Calculated properties

SrCa$_2$Bi$_2$ (P$\bar{3}$m1)
functional: r2SCAN with spin–orbit coupling
spin splitting ΔE$_{VB}$: 0.00 meV
k-linear spin-splitting coefficient of the valence band: 0.00 eV Å
conduction-band spin splitting: 0.00 meV
spin-splitting strength α in the conduction band: 0.00 eV Å

Pb$_4$GeTe$_5$ (I4)
functional: r2SCAN with spin–orbit coupling
spin splitting ΔE$_{VB}$: 140 meV
k-linear spin-splitting coefficient of the valence band: 3.3 eV Å
conduction-band spin splitting: 150 meV
spin-splitting strength α in the conduction band: 3.5 eV Å

As2Te2S (P-1)
functional: r2SCAN with spin–orbit coupling
spin splitting ΔE$_{VB}$: 0.00 meV
k-linear spin-splitting coefficient of the valence band: 0.00 eV Å
conduction-band spin splitting: 0.00 meV
spin-splitting strength α in the conduction band: 0.00 eV Å

C$_{17}$H$_{16}$ClNO (P2$_1$)
functional: r2SCAN with spin–orbit coupling
spin splitting ΔE$_{VB}$: 0.00 meV
conduction-band spin splitting: 0.00 meV

CsH$_4$F$_5$ (I4$_1$/a)
functional: r2SCAN with spin–orbit coupling
spin splitting ΔE$_{VB}$: 0.00 meV
k-linear spin-splitting coefficient of the valence band: 0.00 eV Å
conduction-band spin splitting: 0.00 meV
spin-splitting strength α in the conduction band: 0.00 eV Å

Cs$_4$ZrO$_4$ (P2$_1$/c)
functional: r2SCAN with spin–orbit coupling
spin splitting ΔE$_{VB}$: 0.00 meV
k-linear spin-splitting coefficient of the valence band: 0.00 eV Å
conduction-band spin splitting: 0.00 meV
spin-splitting strength α in the conduction band: 0.00 eV Å

C$_{15}$H$_{17}$N$_3$ (P$\bar{1}$)
functional: r2SCAN with spin–orbit coupling
spin splitting ΔE$_{VB}$: 0.00 meV
k-linear spin-splitting coefficient of the valence band: 0.00 eV Å
conduction-band spin splitting: 0.00 meV
spin-splitting strength α in the conduction band: 0.00 eV Å

Na$_4$Ga$_3$Ge$_3$O$_{12}$(BH$_4$) sodalite
functional: r2SCAN with spin–orbit coupling
spin splitting ΔE$_{VB}$: 0.00 meV
conduction-band spin splitting: 0.00 meV

C$_3$H$_3$O$_3$N$_2$Br (P2$_1$/m)
functional: r2SCAN with spin–orbit coupling
spin splitting ΔE$_{VB}$: 0.00 meV
k-linear spin-splitting coefficient of the valence band: 0.00 eV Å
conduction-band spin splitting: 0.00 meV
spin-splitting strength α in the conduction band: 0.00 eV Å

RbLuSe$_2$ (R$\bar{3}$m)
functional: r2SCAN with spin–orbit coupling
spin splitting ΔE$_{VB}$: 0.00 meV
k-linear spin-splitting coefficient of the valence band: 0.00 eV Å
conduction-band spin splitting: 0.00 meV
spin-splitting strength α in the conduction band: 0.00 eV Å

C$_{15}$H$_{11}$NS (Cmc2$_1$)
functional: r2SCAN with spin–orbit coupling
spin splitting ΔE$_{VB}$: 0.00 meV
conduction-band spin splitting: 0.00 meV

NaAgPb$_2$Cl$_6$ (R3)
functional: r2SCAN with spin–orbit coupling
spin splitting ΔE$_{VB}$: 31 meV
conduction-band spin splitting: 260 meV
spin-splitting strength α in the conduction band: 0.89 eV Å

AcScTeO6 (P312)
functional: r2SCAN with spin–orbit coupling
spin splitting ΔE$_{VB}$: 16 meV
k-linear spin-splitting coefficient of the valence band: 0.19 eV Å
conduction-band spin splitting: 0.00 meV

FrK5F6 (C2/m)
functional: r2SCAN with spin–orbit coupling
spin splitting ΔE$_{VB}$: 0.00 meV
k-linear spin-splitting coefficient of the valence band: 0.00 eV Å
conduction-band spin splitting: 0.00 meV
spin-splitting strength α in the conduction band: 0.00 eV Å

RaAg2GeS4 (I-42m)
functional: r2SCAN with spin–orbit coupling
spin splitting ΔE$_{VB}$: 0.00 meV
conduction-band spin splitting: 0.00 meV

AgScSnS$_3$ (Pnma)
functional: r2SCAN with spin–orbit coupling
spin splitting ΔE$_{VB}$: 0.00 meV
k-linear spin-splitting coefficient of the valence band: 0.00 eV Å
conduction-band spin splitting: 0.00 meV
spin-splitting strength α in the conduction band: 0.00 eV Å

Na5B2P3O13 (P21)
functional: r2SCAN with spin–orbit coupling
spin splitting ΔE$_{VB}$: 0.00 meV
conduction-band spin splitting: 0.00 meV

Na$_4$ZrMo$_4$O$_{16}$ (I4$_1$/a)
functional: r2SCAN with spin–orbit coupling
spin splitting ΔE$_{VB}$: 0.00 meV
k-linear spin-splitting coefficient of the valence band: 0.00 eV Å
conduction-band spin splitting: 0.00 meV
spin-splitting strength α in the conduction band: 0.00 eV Å

C$_{10}$H$_{16}$N$_4$O$_7$Zn (P$\bar{1}$)
functional: r2SCAN with spin–orbit coupling
spin splitting ΔE$_{VB}$: 0.00 meV
k-linear spin-splitting coefficient of the valence band: 0.00 eV Å
conduction-band spin splitting: 0.00 meV
spin-splitting strength α in the conduction band: 0.00 eV Å

LaBiCu$_2$O$_2$S$_2$ (P4mm)
functional: r2SCAN with spin–orbit coupling
spin splitting ΔE$_{VB}$: 0.00 meV
conduction-band spin splitting: 0.00 meV
spin-splitting strength α in the conduction band: 0.08 eV Å

Pb(IO3)2 (P21/c)
functional: r2SCAN with spin–orbit coupling
spin splitting ΔE$_{VB}$: 0.00 meV
k-linear spin-splitting coefficient of the valence band: 0.00 eV Å
conduction-band spin splitting: 0.00 meV
spin-splitting strength α in the conduction band: 0.00 eV Å

MgNbIrZn (F$\bar{4}$3m)
functional: r2SCAN with spin–orbit coupling
spin splitting ΔE$_{VB}$: 10 meV
k-linear spin-splitting coefficient of the valence band: 0.21 eV Å
conduction-band spin splitting: 8 meV
spin-splitting strength α in the conduction band: 0.28 eV Å

C$_{14}$H$_{12}$Cl$_2$O$_2$ (P$\bar{1}$)
functional: r2SCAN with spin–orbit coupling
spin splitting ΔE$_{VB}$: 0.00 meV
k-linear spin-splitting coefficient of the valence band: 0.00 eV Å
conduction-band spin splitting: 0.00 meV
spin-splitting strength α in the conduction band: 0.00 eV Å

Rb2Pt(OH)6 (R-3)
functional: r2SCAN with spin–orbit coupling
spin splitting ΔE$_{VB}$: 0.00 meV
k-linear spin-splitting coefficient of the valence band: 0.00 eV Å
conduction-band spin splitting: 0.00 meV
spin-splitting strength α in the conduction band: 0.00 eV Å

BiScO3 (Pnma)
functional: r2SCAN with spin–orbit coupling
spin splitting ΔE$_{VB}$: 0.00 meV
k-linear spin-splitting coefficient of the valence band: 0.00 eV Å
conduction-band spin splitting: 0.00 meV
spin-splitting strength α in the conduction band: 0.00 eV Å

UO$_2$Br$_2$·3H$_2$O (P2$_1$/c)
functional: r2SCAN with spin–orbit coupling
spin splitting ΔE$_{VB}$: 0.00 meV
k-linear spin-splitting coefficient of the valence band: 0.00 eV Å
conduction-band spin splitting: 0.00 meV
spin-splitting strength α in the conduction band: 0.00 eV Å

Rb2KTlBr4 (P2/m)
functional: r2SCAN with spin–orbit coupling
spin splitting ΔE$_{VB}$: 0.00 meV
k-linear spin-splitting coefficient of the valence band: 0.00 eV Å
conduction-band spin splitting: 0.00 meV
spin-splitting strength α in the conduction band: 0.00 eV Å

CoGeS (P2$_1$)
functional: r2SCAN with spin–orbit coupling
spin splitting ΔE$_{VB}$: 20 meV
conduction-band spin splitting: 25 meV

Nb$_2$Co$_2$InBi (I$\bar{4}$2d)
functional: r2SCAN with spin–orbit coupling
spin splitting ΔE$_{VB}$: 0.00 meV
conduction-band spin splitting: 2 meV

LaGeSbO6 (P312)
functional: r2SCAN with spin–orbit coupling
spin splitting ΔE$_{VB}$: 1 meV
conduction-band spin splitting: 0.00 meV

C28H18N4O2 (P-1)
functional: r2SCAN with spin–orbit coupling
spin splitting ΔE$_{VB}$: 0.00 meV
k-linear spin-splitting coefficient of the valence band: 0.00 eV Å
conduction-band spin splitting: 0.00 meV
spin-splitting strength α in the conduction band: 0.00 eV Å

K$_2$Cu$_2$GeBr$_6$ (C2/m)
functional: r2SCAN with spin–orbit coupling
spin splitting ΔE$_{VB}$: 0.00 meV
k-linear spin-splitting coefficient of the valence band: 0.00 eV Å
conduction-band spin splitting: 0.00 meV
spin-splitting strength α in the conduction band: 0.00 eV Å